DFT results

Crystal	Space group	System	Functional	Remark	Result
VWSn	I4/mmm	(101) slab, 12.5 Å thick	r2SCAN+SOC	doubtful: it includes the strain energy of another functional's geometry	specific surface energy 2.14 J m-2
W4PoO15	P-1	-	r2SCAN+U	-	heat of formation -1.85 eV per atom